When monoclinic Ge7Si9 (space group Pm) is calculated with DFT (r2SCAN), the Ge-projected ⟨ω_ph⟩ is 192 cm^-1 and the Si-projected ⟨ω_ph⟩ is 335 cm^-1.

When interstitial Ag in LaLu3Cr6O24 (space group P-1) is calculated with DFT (r2SCAN), the effective volume of one added silver atom is 2.4 Å3 and the net cell magnetic moment change ΔM for one added Ag atom is 0.73 Bohr magnetons.

We ran DFT (r2SCAN) on orthorhombic ScTiNO2 (space group Imma) and found that its calculated energy band gap is 0.21 eV.

We ran r2SCAN+SOC on monoclinic InTeS (space group P21/c) (remark: The undoped crystal's own electrons and holes change the coefficient by 10 μV/K or more up to 10¹⁹ per cm³ at 300 K, up to 10²⁰ at 600 K and up to 10²⁰ at 900 K, and the second set's often at heavier doping and lower temperature too. Those values hang on the gap, and on giving electrons and holes the same relaxation time. r2SCAN usually makes a gap too narrow. HSE06 gives these bands a gap of 0.46 eV) and found that its intrinsic carrier conc. (T = 300 K) is 2.5e+18 cm^-3, its intrinsic carrier conc. (T = 600 K) is 2.2e+19 cm^-3 and its intrinsic carrier conc. (T = 900 K) is 5.7e+19 cm^-3.

When a Sr-on-Ag substitution (Sr_{Ag}) in orthorhombic AgNb3O8 (space group Ibam) is calculated with hybrid DFT (HSE06) (remark: further charges may be stable), the donor level (0/+) above E_v is 3.04 eV and the donor level (0/+) below E_c is 0.00 eV.

We ran hybrid DFT (HSE06) on melilite-type Sr2CoGe2O7 and found that its calculated energy band gap is 3.46 eV.

We ran DFT (r2SCAN) on trigonal AlSiO3 (space group P-31m) and found that its effective hole mass parallel to the ab plane is 2.4 mₑ and its effective mass of holes in the c direction is 0.43 mₑ.

We ran r2SCAN+rVV10 on hexagonal NbVSe4 (space group P-6m2) and found that its nearest-neighbour bond length d(V–Se) is 2.51 angstrom and its nearest-neighbour bond length d(Nb–Se) is 2.59 angstrom.

When tetragonal BaHI (space group P4/nmm) is calculated with r2SCAN+rVV10, the max. AOFM for longitudinal acoustic waves is 33.85 10⁻¹⁵ s³/kg, the largest Brillouin scattering figure of merit n⁷p²/ρv is 339 10⁻⁹ m² s/kg, the mean refractive index change per unit pressure is 25.37 10⁻³ per GPa and the largest stress-optical coefficient is 9.67 per TPa.

When tetragonal Nb2AlSb3 (space group P-4m2) is calculated with DFT (r2SCAN), the ε″ (interband, 0.5 eV) is 23, the ε″ (interband, 0.75 eV) is 23, the ε″ (interband, 1 eV) is 14, the ε″ (interband, 1.25 eV) is 13, the ε″ (interband, 1.5 eV) is 15 and the ε″ (interband, 2 eV) is 17.

When tetragonal La2Sc2Ge2C (space group I4/mmm) is calculated with DFT (r2SCAN), the density of states at the Fermi energy is 0.087 per eV per atom.

When the (010) surface plane of monoclinic BaYCuSe3 (space group P21/m) (4.1 Å film) is calculated with hybrid DFT (HSE06), the surface energy is 0.49 J/m^2.

When the (001) surface of Mg3CdO4 (space group I4/mmm) is calculated with DFT (r2SCAN), the surface energy is 0.95 J/m^2.

We ran DFT (r2SCAN) on avogadrite (KBF4) (space group Pnma) and found that its pressure coefficient of the highest-frequency mode is 3.0 cm-1/GPa, its mode Grüneisen parameter of the highest-frequency phonon is 0.06, its minimum of −∂ln ω_i/∂ln V over modes with ω_i ≥ 50 cm-1 is 0.02 and its bulk modulus B is 24 GPa.

When NbPtPd4 (space group Cmmm) is calculated with PET-MAD-S 1.6 (machine-learned potential), the bulk modulus K is 180 GPa.

We ran r2SCAN+rVV10 on rhombohedral In2BiTe (space group R-3m) and found that its elongation of the crystal's equilibrium form is 1, its equilibrium morphology flatness is 1.015, its average surface energy γ_avg of the Wulff particle is 0.41 J/m^2 and its E_form (5 nm NP) is -0.086 eV/atom.